* C9H10NO12Tb (P-1): r²SCAN+rVV10 shifted to the HSE06 gap n(589 nm) at 43° from the b axis 1.58, refractive index at 589 nm in a direction 35° from the a axis 1.76, n at 589 nm along the indicatrix axis 37° from the crystallographic c axis 1.80
* La3YN4 (P2/c): r²SCAN shifted to the HSE06 gap RI (long-wavelength limit) 3.11, high-frequency dielectric constant 9.69, refractive index at 589 nm 2.73, Δn(λ → ∞) 0.056, optical anisotropy Δn (589 nm) 0.094, absorption threshold for vertical transitions at α = 1 μm⁻¹ 0.88 eV
* Bi25O35(AsO4) (P1): DFT-r2SCAN number of electrons in occupied 6s states per Bi atom 1.7, barycentre of the filled part of the Bi 6s band referenced to the Fermi energy -11.16 eV, number of electrons in occupied 6p states per Bi atom 1.4, barycentre of the filled part of the Bi 6p band referenced to the Fermi energy -6.13 eV, number of electrons in occupied 4s states per As atom 0.5, barycentre of the filled part of the As 4s band referenced to the Fermi energy -11.33 eV
* TiPd3Be2 (P4/mmm): DFT-r2SCAN total magnetic moment per atom 0.00 μB per atom
* MgBeSi2As4 (I-4), at 600 kelvin: DFT-r2SCAN median free path of the heat carriers 85 nm, κ-weighted median phonon speed 2.8 km/s, median heat-carrier lifetime 26 ps
* K2PrI5 (Pnma): r²SCAN+rVV10 and r²SCAN αe 4.66, electron polaron binding energy 82 meV, electron polaron effective mass 6.2 m_0, hole–LO-phonon Fröhlich coupling αh 4.07, binding energy of the hole polaron 71 meV, averaged LO-phonon energy ELO 16 meV
* Ni2Cu (I4/mmm): DFT-r2SCAN unscreened Drude plasma frequency ħω_p 4.87 eV, smallest eigenvalue of the unscreened plasma frequency tensor 4.12 eV, lowest plasmon energy 11.01 eV, quasi-static Q_LSPR (−ε1/ε2) at 633 nm 0.75, αs (opaque sample) 28 %, visible transmittance T_vis at a film thickness of 10 nm 23 %
* CaNiIn2(170) (Cmcm), ISPIN = 1: DFT-r2SCAN work function φ 3.27 eV
* cubic RbBr(100)/hexagonal MoSe2(0001) junction: r²SCAN+rVV10 W_sep 0.232 J m-2, shortest interatomic distance across the interface 3.62 angstrom, interfacial dipole shift -0.234 eV
* HfTa2C2 (Immm), interstitial H: DFT-r2SCAN binding energy for single-H insertion 0.30 eV, change in cell volume induced by one extra hydrogen atom 0.1 Å3, ΔM_tot of the cell on adding one H atom 0.00 μ_B
* ZnRhF5 (C2/c), Zn-site vacancy, at the chemical potential limit most favorable to the defect: r²SCAN with HSE06 band edges (remark: further charges may be stable) formation energy (EF = Eg/2) 0.23 eV
* Co3FeS4 (P-43m): DFT-r2SCAN L* 67, CIELAB a* (+ red, − green) 5, yellowness (b*) 7, CIELAB chroma 8
* Fe2(SO4)2(OH)2·7H2O (P1): r²SCAN+U+rVV10 enthalpy of formation -1.27 eV/atom
* CaMn(SeO4)2 (I-4m2): r²SCAN+U incompressibility 82 GPa
* C4H10Cl2CuN2O4 (C2/c): r²SCAN+rVV10 hole effective mass along the b axis 3.3 m_0, m* of holes at 3° from the normal to (100) 8.4 m_0, effective mass of holes at 3° to the c-axis 45 m_0
* NbSO (Pm): TM DOS near EF (about ±0.4 eV) 0.446 states/eV per atom
* Sc4Mg3Co (P4/mmm): DFT-r2SCAN imaginary dielectric function ε2 (interband only) at 3 eV 9.6, imaginary dielectric function ε2 (interband only) at 5 eV 7.1
* CaY2Pd9 (P4/mmm): DFT-r2SCAN N_3d(EF) of Ca in states/(eV·Ca atom) 0.26, N_4d(EF) of Y in states/(eV·Y atom) 0.38, N_4d(EF) of Pd in states/(eV·Pd atom) 0.42
* Zr2MoIn (P4/mmm): DFT-r2SCAN logarithmic average phonon frequency ω_log in r2SCAN 13.8 meV, defect-free London length λL with the r2SCAN functional 63 nm, r2SCAN superconducting coherence length in the clean limit 318 nm, superconducting gap variation over the Fermi surface (r2SCAN) 103 %, twice the first moment of the Eliashberg function α²F(ω) in r2SCAN 136 meV²
* LiAuF6 (R-3), electrons: HSE06 + spin-orbit coupling (remark: The electrons are so heavy that they may hop rather than move in bands, which the calculation assumes) (S²σ/τ)_max at T = 300 K 20 ×10¹⁰ W/(m K² s), (S²σ/τ)_max at T = 600 K 17 ×10¹⁰ W/(m K² s), (S²σ/τ)_max at T = 900 K 14 ×10¹⁰ W/(m K² s)
* Ti45Se16 (C2/m): DFT-r2SCAN elastic tensor component C46 4.6 GPa
* CaAgGe2(010) (P21/m), 8.5 Å thick film: HISS work function φ 4.14 eV
* Co5Rh (Amm2): DFT-r2SCAN Bader volume averaged over Co sites 10.7 Å3, Bader volume averaged over Rh sites 14.4 Å3
* Pd8SnAs2 (C2/m): DFT-r2SCAN minimum palladium–arsenic bond distance d_min 2.42 angstrom, minimum palladium–tin bond distance d_min 2.70 angstrom